Calculated properties

* CrB-type CaSi(0 1 0) surface: r²SCAN (remark: on (010), next to Ca and Si, at a higher saddle than the lowest, with the bond at 1.30 Å) r2SCAN transition-state energy for N2 dissociation 1.020 eV
* BiCu3Cr4O12 (Im-3): r2SCAN+U asymmetry parameter of the electric field gradient at Cr 0.00, magnitude of the Cr quadrupole coupling constant 16.7 MHz, highest-frequency Cr NQR line 8.33 MHz, zz component of the O electric-field-gradient tensor in its principal axis system -2.75 ×10²¹ V/m², asymmetry parameter of the electric field gradient at O 0.78, magnitude of the O quadrupole coupling constant 1.70 MHz
* ScHf3Pt4 (Pm): r²SCAN unscreened plasma frequency 3.26 eV, v_F,rms 3.18 ×10⁵ m/s, ρ_0 × λ 16.3 ×10⁻¹⁶ Ω m², lowest plasma frequency ω_p 3.13 eV, ħω_p (max) 3.47 eV, ρ_0λ along the best axis 14.7 ×10⁻¹⁶ Ω m²
* Ba2Ca2Ag4Te3SF4 (I4mm, No. 107): HSE06 volume 22 Å³ per atom
* BaAgAuTe2 (barium silver gold telluride) (Cmme, No. 67): r2SCAN+rVV10 shifted to the HSE06 gap long-wavelength refractive index 3.03, optical dielectric constant 9.21, index of refraction at 589 nm 3.52, double refraction at long wavelengths 0.484, birefringence at a wavelength of 589 nm 0.581, optical absorption edge at 1 μm⁻¹ (direct transitions only) 1.48 eV
* MgZnNiTi3O9 (P3, No. 143): r2SCAN+U bulk-to-shear modulus ratio 2.34, longitudinal wave velocity 7.97 km s⁻¹, shear wave velocity 4.16 km s⁻¹, average sound speed v_avg 4.66 km s⁻¹, Debye temperature 639 K, minimum lattice thermal conductivity κ_min 1.9 W m-1 K-1
* CsB3S5 (P1): mBEEF electron effective mass m* 1.27 m0
* Y-Ni-Ag compound Y4NiAg (F-43m, No. 216): r²SCAN (remark: metallic, and in good metals electrons carry most of the heat) bulk-to-shear modulus ratio 2.40, longitudinal wave velocity 3.99 km s⁻¹, shear wave velocity 2.07 km s⁻¹, average sound speed v_avg 2.31 km s⁻¹, Debye temperature 236 K, minimum lattice thermal conductivity κ_min 0.53 W m-1 K-1